Computed values

AlC3V4 MAX phase by DFT (r2SCAN) -> unscreened plasma energy of free electrons 2.49 eV, least unscreened plasma energy over polarisations 1.43 eV, lowest plasmon 13.18 eV, sunlight absorbed by an opaque piece 43 %, daylight through a 10 nm film 20 %, width of hyperbolic range 0.00 eV